Simulation summary

With r²SCAN+rVV10, we obtain for Ta(110) on a B-type pentoxide-structured Ta2O5(110) substrate (remark: this method failed a lab check: a work of adhesion's change between two substrates) a work of separation of 2.00 J/m², a work of adhesion (at most twice the metal's surface energy) of 2.00 J/m² and a contact angle of 108 degrees.